We ran r2SCAN on the Mg 2p core level of Mg₃Nb₆O₁₁ (P3̄m1, #164) (reference: magnesium, in space group 194) and found that its binding energy from the valence band top is 50.37 eV, its binding energy shift is 0.87 eV, its initial state part of the shift is -0.93 eV and its screening part of the shift is 1.80 eV.
When the W 4f core level of W3MoSe8 (P-6m2) (reference: tungsten, in space group 229) is calculated with r2SCAN, the binding energy from the valence band top is 31.84 eV, the binding energy shift is 0.44 eV, the initial state part of the shift is 0.33 eV and the screening part of the shift is 0.11 eV.
We ran HSE06 on the Zn 2p3/2 core level of orthorhombic ZnSiN₂ and found that its binding energy from the valence band top is 1016.82 eV.
When the Cu 2p core level of stannite Cu2HgSiTe4 (I-42m) (reference: copper, in space group 225) is calculated with r2SCAN, the binding energy from the valence band top is 932.73 eV, the binding energy shift is 0.03 eV, the initial state part of the shift is -0.81 eV and the screening part of the shift is 0.84 eV.
When the Zr 3d5/2 core level of antiferroelectric PbZrO₃ is calculated with HSE06, the binding energy from the valence band top is 178.40 eV.
We ran r2SCAN on the Ti 2p core level of Zn₂TiO₄ (P4₃22, #95) (reference: titanium, in space group 194) and found that its binding energy from the valence band top is 455.59 eV, its binding energy shift is 1.79 eV, its initial state part of the shift is 0.04 eV and its screening part of the shift is 1.75 eV.
When the Ba 3d core level of Ba2VO(PO4)2 (C2/c) (reference: barium, in space group 229) is calculated with r2SCAN, the binding energy from the valence band top is 779.96 eV, the binding energy shift is -0.54 eV, the initial state part of the shift is -2.93 eV and the screening part of the shift is 2.39 eV.
We ran r2SCAN on the P 2p core level of Sr₃P₆O₆N₈ (P3̄, #147) (reference: CoP, in space group 62) and found that its binding energy from the valence band top is 131.53 eV, its binding energy shift is 2.03 eV, its initial state part of the shift is -0.19 eV and its screening part of the shift is 2.23 eV.